DFT results

Ru3IrO8 in Cmmm, no. 65 was studied in LAK, where its volume of the conventional unit cell equals 261.3 Å³ and its number of formula units Z equals 2.

Within LDA, Ag2AlInTe4 in I-4, no. 82 is found to have a unit cell volume of 488.9 Å³ and a number of formula units Z of 2.

Ca2As2O7 in C2 was studied in r²SCAN, where its unit cell volume equals 316.8 Å³ and its number of formula units Z equals 2.

Within r²SCAN, Hf2Ta3C4N in I4/mmm, no. 139 is found to have a cell volume of 229.4 Å³ and a number of formula units Z of 2.